Formula, Space group, Method, Remark, Result
silver manganese gold fluoride (Ag₆Mn₅AuF₃₆), "P1̄, triclinic", r2SCANh, -, conventional cell volume 623.0 Å³; number of atoms in the cell 48; volume per atom 12.98 Å³
W2C, Pbcn, r²SCAN, -, cell volume 149.3 Å³; number of atoms in the cell 12; volume per atom 12.44 Å³
hafnium tantalum aluminum carbide (Hf₃TaAl₂C₂), "P3m1, trigonal", PET-OMAD-S (machine-learned potential), -, unit cell volume (8 atoms) 125.3 Å³
Hf3Ge3S2Se10, Cm, r2SCAN+D3(BJ), -, unit cell volume 891.9 Å³; number of formula units Z 2
zinc tin sulfide (Zn₄SnS₅), "I4/mmm, tetragonal", PBEsol, -, unit cell volume (Z = 2) 347.6 Å³
Mg-Ti-Cr compound MgTi₂Cr, "P4/mmm, tetragonal", HISS, -, cell volume V 66.78 Å³; number of atoms in the cell 4
Ag-Au-Sn compound AgAuSn, "I4mm, tetragonal", HSE06, -, volume of the unit cell (6 atoms) 120.3 Å³
Li-Ir-Bi compound LiIr₄Bi₁₂, "Im3̄, cubic", r2SCAN+rVV10, -, unit cell volume (Z = 2) 917.7 Å³
RbCaZr2F11, Cm, r²SCAN, -, cell volume V (Z = 2) 461.7 Å³
Fe-Mn-Ni compound Fe₃MnNi₁₂, "P4/mmm, tetragonal", PET-OMat-S (machine-learned potential), -, unit cell volume (Z = 1) 177.3 Å³; volume per atom 11.08 Å³
Ga₂SbP, "Pmc2₁, orthorhombic", r²SCAN, -, volume of the conventional unit cell 193.8 Å³; number of formula units Z 2
RuRhSb2, P21/m, r2SCAN+rVV10, -, conventional cell volume (Z = 2) 146.6 Å³
L12 Pt₃Ag, -, r2SCAN+SOC, -, unit-cell volume 62.41 Å³; number of atoms in the cell 4
potassium zirconium gallium telluride (KZr₂Ga₂Te₂), "I4/mmm, tetragonal", r²SCAN, -, unit cell volume (14 atoms) 348.5 Å³
La-Sc-Cu compound LaScCu₂, "P4/mmm, tetragonal", PET-OMat-S (machine-learned potential), -, unit cell volume (Z = 1) 81.56 Å³
Rh-Cu compound Rh₃Cu₄, "I4/mmm, tetragonal", PET-OMat-S (machine-learned potential), -, cell volume V (Z = 2) 180.9 Å³; volume per atom 12.92 Å³
K₃VO₄ (tripotassium orthovanadate), "Pnma, orthorhombic", r2SCAN+U, -, cell volume 580.8 Å³; number of atoms in the cell 32
Ti-V-Pd compound Ti₄VPd, "C2/m, monoclinic", r²SCAN, -, unit cell volume 193.6 Å³; number of atoms in the cell 12
cubic BAs, F-43m, r²SCAN, -, conventional cell volume (Z = 4) 109.4 Å³; volume per atom 13.68 Å³
Cs-Hg compound CsHg₂, "I4/mcm, tetragonal", r²SCAN, -, conventional cell volume (Z = 8) 1003 Å³; volume per atom 41.79 Å³
SrCrO₄ (strontium chromate(VI)), "P6₂22, hexagonal", r2SCAN+U, -, unit cell volume (Z = 3) 330.7 Å³
Hf2TaCu, P4/mmm, PBEsol, -, unit cell volume (Z = 1) 72.38 Å³; volume per atom 18.09 Å³
indium carbide (In₃C₂), "R3̄m, rhombohedral", r2SCAN+D3(BJ), -, "cell volume (hexagonal axes, 15 atoms) 238.1 Å³; volume per atom 15.87 Å³"
cesium bismuth oxide (Cs₄Bi₂O₅), "Cm, monoclinic", PBEsol, -, volume of the unit cell (Z = 2) 606.2 Å³
BaSrAgInP₂H₂, "Pmna, orthorhombic", r²SCAN, -, unit cell volume 668.5 Å³; number of atoms in the cell 32; volume per atom 20.89 Å³
IrNiSi2, Pmn21, MACE-MPA-0 (machine-learned potential), -, unit-cell volume (8 atoms) 107.6 Å³
Zr-Ru-Zn compound Zr₆RuZn₅, "Cmmm, orthorhombic", r²SCAN, -, cell volume V 436.3 Å³; number of formula units Z 2; volume per atom 18.18 Å³
ordered MgMnSi₀.₅Ge₀.₅, "Imma, orthorhombic", SevenNet-0 (machine-learned potential), not the ground state, volume of the conventional unit cell 375.2 Å³; number of atoms in the cell 24
cesium lanthanum copper selenide (CsLa₂CuSe₆), "C2/c, monoclinic", r2SCAN+rVV10, -, conventional cell volume 1180 Å³; number of atoms in the cell 40
AgAuCdSiS4, I-4, HISS, -, unit cell volume 351.6 Å³; number of atoms in the cell 16
KTlInTiCl6, R3, HSE06, -, "conventional cell volume (hexagonal axes, Z = 3) 929.8 Å³; volume per atom 30.99 Å³"
L21 ScPd₂Ga, -, r²SCAN, -, cell volume V 254.4 Å³; number of atoms in the cell 16